DFT (r2SCAN) gives Al3Sr3N5 (P-1, #2) a unit cell volume (Z = 2) of 322.3 Å³.
DFT (r2SCAN) gives BiCuPd2 (P4/mmm, #123) a unit cell volume (Z = 1) of 68.12 Å³.
DFT (r2SCAN) gives LaPt2Si2 (I4/mmm) a unit cell volume (10 atoms) of 183.6 Å³.
DFT (PBEsol) gives Cu3Pt (C2/m, #12) a unit cell volume (8 atoms) of 99.37 Å³ and a volume per atom of 12.42 Å³.
DFT (r2SCAN) gives RuTiPdO6 (Cmmm, #65) a unit cell volume of 381.2 Å³ and a number of atoms in the cell of 36.
DFT (r2SCAN) predicts that CdB5O7F3 (Cmc21, #36) has a unit cell volume (64 atoms) of 643.2 Å³.
DFT (r2SCAN) gives SnSi4 (Imm2) a unit cell volume of 453.3 Å³ and a number of formula units Z of 4.
DFT (PBEsol) gives PtTiSi2 (Pmn21, #31) a unit cell volume (8 atoms) of 113.3 Å³.
SevenNet-l3i5 (machine-learned potential) predicts that AgCr6Se8 (R-3, #148) has a unit cell volume (hexagonal axes) of 847.2 Å³ and a number of atoms in the cell of 45.
MACE-MPA-0 (machine-learned potential) predicts that ScGa2In3N6 (Pmm2, #25) has a unit cell volume (12 atoms) of 171.9 Å³ and a volume per atom of 14.32 Å³.
DFT (LDA) predicts that PbMn4SeTe4 (R3m) has a unit cell volume (hexagonal axes, Z = 3) of 913.2 Å³ and a volume per atom of 30.44 Å³.
DFT (r2SCAN) predicts that post-perovskite SnCaO3 has a unit cell volume of 243.6 Å³, a number of atoms in the cell of 20 and a volume per atom of 12.18 Å³.
DFT (r2SCAN) predicts that ZnPb2Sn3Te5Se (Cm) has a unit cell volume (24 atoms) of 796.4 Å³.
DFT (r2SCAN) gives Pt5Ti (Cmmm, #65) a unit cell volume (Z = 2) of 181.8 Å³.
r2SCAN+U+rVV10 predicts that Co2AgTlCl6 (C2/c, #15) has a unit cell volume (40 atoms) of 1009 Å³.
DFT (r2SCAN) gives BiRh4Ba2Sb3 (P-4m2, #115) a unit cell volume of 236.6 Å³, a number of formula units Z of 1 and a volume per atom of 23.66 Å³.
DFT (r2SCAN) predicts that V2BiAcO8 (I-4m2, #119) has a unit cell volume (24 atoms) of 368.4 Å³.
PET-OMat-S (machine-learned potential) gives Hf3ScTa4Ga4 (I4mm) a unit cell volume of 457.1 Å³, a number of atoms in the cell of 24 and a volume per atom of 19.05 Å³.
r2SCAN+rVV10 predicts that AlBaSi (P-6m2, #187) has a unit cell volume of 82.77 Å³ and a number of atoms in the cell of 3.
DFT (PBEsol) predicts that Hf3Y4 (I4/mmm, #139) has a unit cell volume of 367.2 Å³, a number of formula units Z of 2 and a volume per atom of 26.23 Å³.
DFT (PBEsol) predicts that cubic perovskite ZrPbO3 has a unit cell volume of 70.98 Å³ and a number of formula units Z of 1.
EAM (force field) gives Co4Cu3Ni (Immm) a unit cell volume of 181.4 Å³ and a number of formula units Z of 2.
DFT (PBEsol) gives Ag6GeWS8 (Pm, #6) a unit cell volume of 349.6 Å³ and a number of formula units Z of 1.
DFT (PBEsol) gives Ba3Na3P2Sb (P-62m, #189) a unit cell volume of 264.6 Å³ and a number of atoms in the cell of 9.
HISS predicts that BaRu2BP (I4mm) has a unit cell volume of 185.4 Å³ and a number of atoms in the cell of 10.
DFT (PBEsol) predicts that YCrO3 (R-3c) (remark: not the ground state) has a unit cell volume (hexagonal axes, Z = 6) of 321.3 Å³ and a volume per atom of 10.71 Å³.
DFT (r2SCAN) gives PdIn3 (Pnma) a unit cell volume (Z = 4) of 345.6 Å³ and a volume per atom of 21.60 Å³.
DFT (LDA) predicts that PbGe2Si2 (Imm2, #44) has a unit cell volume (Z = 4) of 469.0 Å³.
hybrid DFT (HSE06) gives Ag2HgSiSeTe3 (Cm) a unit cell volume of 483.3 Å³, a number of atoms in the cell of 16 and a volume per atom of 30.21 Å³.
PET-OMat-S (machine-learned potential) gives Li2F (P-3m1, #164) a unit cell volume (Z = 1) of 36.32 Å³ and a volume per atom of 12.11 Å³.
r2SCAN+rVV10 predicts that Ta3I6Br (I4/m) has a unit cell volume (40 atoms) of 1320 Å³ and a volume per atom of 33.00 Å³.
PET-OMAD-S (machine-learned potential) gives bcc Nb a unit cell volume of 35.08 Å³ and a number of atoms in the cell of 2.